Calculated properties

Task: estimate the DFT (r2SCAN) result for ZrMn4Al8 intermetallic [I4/mmm].
Answer: theoretical density 4.51 g/cc, ΔE vs. competing phases 33 meV atom⁻¹, atomization energy per atom 3.99 eV per atom and total DOS at the Fermi energy 0.48 per eV per atom

Q: What does r²SCAN+U give for lithium nickel dioxide (LiNiO2) [C2/m]?
A: The theoretical density is 4.84 g/cc and the ΔE vs. competing phases is 6 meV atom⁻¹.
In the lab, LiNiO2 (R-3m) shows a density of 4.78 g/cm³.

Task: estimate the DFT (r2SCAN) result for ScBC [Cmcm].
Answer: theoretical density 3.48 g/cc, atomization energy per atom 6.57 eV per atom and total DOS at the Fermi energy 0.17 per eV per atom

Q: What does DFT (r2SCAN) give for BaAuBi intermetallic [P63/mmc]?
A: The theoretical density is 9.10 g/cc, the atomization energy per atom is 3.51 eV per atom and the total DOS at the Fermi energy is 0.04 per eV per atom.